Calculated properties

triclinic CuGa2SeS3 (No. 1) by r²SCAN => shear modulus 16.6 GPa, Young's modulus 43.7 GPa, Poisson ratio 0.32, density 4.23 g/cm³, hydrostatic bulk modulus 36.0 GPa, universal anisotropy index 3.2
cubic SrF2 (No. 225) by r²SCAN => nearest neighbours (Sr–F) 2.51 Å
La2Rh2Ga (Cmce), (010) surface, ending in La over Rh by r²SCAN => surface energy 0.93 J/m2
Na4P4O8N4H4·2H2O (C2/c), (10-1) surface, ending in H over H, NaO and O, from the bulk band edges by HSE => surface ionization energy 7.05 eV
tetragonal Sc2OsGa (No. 123) by r²SCAN => colour CIELAB (L*) 79, colour CIELAB (a*) 0.00, colour CIELAB (b*) 5, colour CIELAB (C*) 5
Ca6AuZn (I4/mmm) by r²SCAN => shear modulus 14.9 GPa, Young's modulus 37.5 GPa, Poisson ratio 0.26, density 3.18 g/cm³, hydrostatic bulk modulus 26.0 GPa, universal anisotropy index 0.19
tetragonal YNi2Cu4 (No. 139) by r²SCAN => bulk modulus 143 GPa
tetragonal HfTiN (No. 109) by r²SCAN => volume 14.2 Å³/atom
AlSn3Cu2 (Fmm2), -1.2% uniaxial strain along [010] by r²SCAN => lowest optical phonon at the zone centre (negative if imaginary) 71.57 cm⁻¹
amorphous Si87B13 oxynitride with 31% N by r2SCAN with HSE06's shift (remark: a learned potential made the glass) => computed Tauc gap 5.679 eV, refractive index at 633 nm 1.625
F-43m CdS(100)/P-4m2 AlGaAs2(001) [zincblende (100)] interface, lattice match 4 by r2SCAN+rVV10 => shortest distance across 2.35 Å
(001)-oriented monoclinic Au3In2Bi2 surface (No. 12), film thickness 11.5 Å by HSE (remark: doubtful: it includes the strain energy of another functional's geometry) => surface energy 0.23 J/m2
orthorhombic CoPO4 (No. 33) by r2SCAN+U shifted to the HSE06 gap => refractive index at 589 nm (along a) 1.90, refractive index at 589 nm (along b) 1.86, refractive index at 589 nm (along c) 1.89
hexagonal InS (No. 186) by r2SCAN+rVV10 => density 4.63 g/cm³, energy above competing phases 18 meV/atom, cohesive energy 3.55 eV/atom; vs measured: InS (Pnnm): density = 5.18 g/cm³
cinnabar-type HgSe, In on the Hg site by HSE (remark: further charges may be stable) => transition level above valence band (+1/0) 1.41 eV, transition level below conduction band (+1/0) 0.01 eV
monoclinic RbMn3O8 (No. 12) by HSE => computed band gap 0.87 eV
tetragonal AgCuPS4 (No. 82), -1.5% (001) biaxial strain by LDA => density of states within about 0.2 eV of the Fermi level 0.813 states/eV per atom, energy relative to the unstrained cell 0.977 meV/atom, mean in-plane stress, positive in tension -0.202 GPa
orthorhombic Cs2TlCoF6 (No. 71) by r2SCAN+U => sizes of spin moments (with spin-orbit coupling, Co) 3.13 μB
α-quartz SiO2, Si vacancy paired with Hf on the Si site by r²SCAN (remark: Hf_Si–v_Si can rearrange into a lower defect) => binding energy (positive if they attract) (Hf_Si(0) + v_Si(0) → Hf_Si–v_Si(0)) 2.44 eV
cubic ordered In0.75Al1.25O3 (No. 230), temperature: 300 K by r²SCAN => median free path (heat carriers) 32 nm, median speed (heat carriers) 3.7 km/s, median lifetime (heat carriers) 6.8 ps
triclinic Ir2O3F (No. 2) by r²SCAN (remark: the magnetic order is undecided) => net moment 0.03 μB/atom
Ag2CdSiTe4 (I-42m) by HSE06 with spin-orbit coupling where it matters, averaged at 300 K, over all directions => mean hole mass in HSE06 0.43 mₑ
Pm-3m PrMg(110) on P31c Si3N4(10-10) by r2SCAN+rVV10 (remark: this method failed a lab check: work of separation) => work of separation 3.03 J/m²
Ba5Al5Sb (P-6m2) by r²SCAN => mean Bader charge (Ba) 1.08 e, mean Bader charge (Al) -0.69 e, mean Bader charge (Sb) -1.93 e